Na3Sr2TaO6 in C2/m, #12 by r2SCAN meta-GGA => heat capacity at 50 K and constant volume 43 J/(mol K), heat capacity at 100 K and constant volume 116 J/(mol K), heat capacity at 200 K and constant volume 210 J/(mol K), heat capacity at 298 K and constant volume 250 J/(mol K), heat capacity at 600 K and constant volume 286 J/(mol K), heat capacity at 1000 K and constant volume 294 J/(mol K)
Ba3Sr4O7 in Immm, #71 by r2SCAN meta-GGA => heat capacity at 50 K and constant volume 94 J/(mol K), heat capacity at 100 K and constant volume 203 J/(mol K), heat capacity at 200 K and constant volume 293 J/(mol K), heat capacity at 298 K and constant volume 321 J/(mol K), heat capacity at 600 K and constant volume 342 J/(mol K), heat capacity at 1000 K and constant volume 346 J/(mol K)
gamma-Ba4Ta2O9 in P63/m, #176 by r2SCAN meta-GGA => heat capacity at 50 K and constant volume 94 J/(mol K), heat capacity at 100 K and constant volume 176 J/(mol K), heat capacity at 200 K and constant volume 266 J/(mol K), heat capacity at 298 K and constant volume 309 J/(mol K), heat capacity at 600 K and constant volume 354 J/(mol K), heat capacity at 1000 K and constant volume 366 J/(mol K)
BaPr2PdO5 in P4/mbm, #127 by r2SCAN meta-GGA => heat capacity at 50 K and constant volume 45.9 J/(mol K), heat capacity at 100 K and constant volume 104.4 J/(mol K), heat capacity at 200 K and constant volume 163.8 J/(mol K), heat capacity at 298 K and constant volume 189.9 J/(mol K), heat capacity at 600 K and constant volume 214.2 J/(mol K), heat capacity at 1000 K and constant volume 220.5 J/(mol K)